First-principles data

According to r2SCAN-L, ZrTiCu in P4/mmm has a volume of the unit cell (Z = 2) of 104.2 Å³.
At the HSE06 level, ordered Ba0.5Ca0.5LiZn in No. 164 shows a volume of the unit cell of 171.9 Å³ and a number of atoms in the cell of 6.